* SnGe2 in P3m1: r²SCAN conventional cell volume 323.0 Å³, number of formula units Z 4
* La12Ag3CuGe4S28 in P3: r2SCANh conventional cell volume (Z = 1) 1114 Å³
* RuCoPd2Si8 in P2/m: PET-OMat-S (machine-learned potential) (remark: doubtful: it relaxed to a cell whose proportions differ from the given one's by over 8%) conventional cell volume (12 atoms) 181.0 Å³
* cubic AlP: PBE conventional cell volume 166.9 Å³, number of formula units Z 4
* K2NaIrH6 in Fm-3m: r2SCAN+D3(BJ) conventional cell volume 501.3 Å³, number of atoms in the cell 40
* Ru2Pt in C2/c: PBE conventional cell volume (Z = 4) 172.1 Å³, volume per atom 14.34 Å³
* Sr2Sb2O2S3 in C2/m: r²SCAN conventional cell volume (18 atoms) 396.3 Å³
* Mg3Rh4Al in P4/mmm: mBEEF conventional cell volume 112.9 Å³, number of atoms in the cell 8
* Li4GeO4 in Cmcm: rigid-ion Morse (force field) conventional cell volume (Z = 4) 353.1 Å³
* Ba8SiO6 in I4/mmm: r²SCAN conventional cell volume 1502 Å³, number of formula units Z 4, volume per atom 25.04 Å³
* SrHg2Si2 in I4/mmm: r²SCAN conventional cell volume (Z = 2) 232.9 Å³
* Ca2Ru5B4 in Fmmm: r²SCAN conventional cell volume 607.6 Å³, number of atoms in the cell 44
* Eu3Rh8B6 in Fmmm: PBE+U conventional cell volume 956.8 Å³, number of formula units Z 4
* PbGeTe6 in P4/mmm: r²SCAN conventional cell volume (Z = 1) 254.1 Å³
* WAl5 in R32: LDA conventional cell volume (hexagonal axes, Z = 3) 268.3 Å³, volume per atom 14.90 Å³
* LiBiMg4Te3 in R3m: r2SCAN+rVV10 conventional cell volume (hexagonal axes, Z = 3) 839.4 Å³
* BaAl2ZrO6 in R32: r²SCAN conventional cell volume (hexagonal axes) 325.4 Å³, number of atoms in the cell 30
* NiTi2NbN5 in P21: r²SCAN conventional cell volume 178.6 Å³, number of atoms in the cell 18, volume per atom 9.920 Å³
* Ir2SiS3 in P21: r2SCAN+rVV10 conventional cell volume 184.0 Å³, number of formula units Z 2
* La2O3 in P6/mmm: MACE-MPA-0 (machine-learned potential) conventional cell volume (5 atoms) 114.5 Å³
* wurtzite InAs in P63mc: GFN1-xTB (tight binding) conventional cell volume 112.5 Å³, number of atoms in the cell 4
* Sn3GeF8 in C2: PBEsol conventional cell volume (24 atoms) 405.9 Å³
* Hf in Im-3m: optB86b-vdW conventional cell volume (2 atoms) 43.11 Å³
* AgCdHgBSe4 in I-4: r²SCAN conventional cell volume 384.4 Å³, number of formula units Z 2, volume per atom 24.02 Å³
* Cu2Ga2Te3S in C2: r²SCAN conventional cell volume 398.4 Å³, number of formula units Z 2
* Ti7Rh10Ga3 in Cm: r²SCAN conventional cell volume 572.4 Å³, number of formula units Z 2
* ZnZrO3 in Pca21: r²SCAN conventional cell volume 225.8 Å³, number of formula units Z 4
* Ca2Mg2Pd in I4/mmm: r²SCAN conventional cell volume 253.7 Å³, number of formula units Z 2
* YPd5Ga2 in I4/mmm: r²SCAN conventional cell volume 253.4 Å³, number of formula units Z 2, volume per atom 15.84 Å³
* Li16Mn7NbTe8O48 in P1: r2SCAN+U conventional cell volume 766.4 Å³, number of formula units Z 1, volume per atom 9.580 Å³
* ErCoZn3 in Pm-3m: PBE conventional cell volume 248.7 Å³, number of formula units Z 3
* Sc2IrRuCo4C2 in I4/mmm: PBEsol conventional cell volume (20 atoms) 232.4 Å³, volume per atom 11.62 Å³